Simulation summary

Crystal, Symmetry, Method, Result
Sc6HfIn5, Immm, r²SCAN, volume of the conventional unit cell 541.0 Å³; number of formula units Z 2
rock salt caesium fluoride, -, PBE0, volume of the conventional unit cell (8 atoms) 223.2 Å³; volume per atom 27.90 Å³
Sr2HgP2, Ibam, PBE, volume of the conventional unit cell 559.1 Å³; number of atoms in the cell 20
SnZn2O3, C2, SevenNet-l3i5 (machine-learned potential), volume of the conventional unit cell (Z = 4) 348.7 Å³; volume per atom 14.53 Å³